First-principles data

r2SCAN+rVV10 run on CaPtO3 in Cmcm finished: cell volume V = 226.0 Å³, number of atoms in the cell = 20
r²SCAN run on ErGa in Cmcm finished: cell volume V (8 atoms) = 183.2 Å³, volume per atom = 22.90 Å³
vdW-DF-C09 run on Pd7In in Fm-3m finished: cell volume V = 485.0 Å³, number of formula units Z = 4
r²SCAN run on monoclinic bismuth tantalate (BiTaO₄) in C2/c, no. 15 finished: cell volume V = 377.8 Å³, number of formula units Z = 4
GGA-PBE run on tetragonal Al1 Ga1 P2 in P-4m2, no. 115 finished: cell volume V = 83.54 Å³, number of formula units Z = 1
r²SCAN run on orthorhombic magnesium thioaluminate (MgAl₂S₄) in Pnma, no. 62 finished: cell volume V = 535.9 Å³, number of formula units Z = 4
r²SCAN run on LiCu2AgZrSe4 in P-42m finished: cell volume V = 208.0 Å³, number of formula units Z = 1
GGA-PBEsol run on cinnabar-type cadmium telluride finished: cell volume V (Z = 3) = 182.9 Å³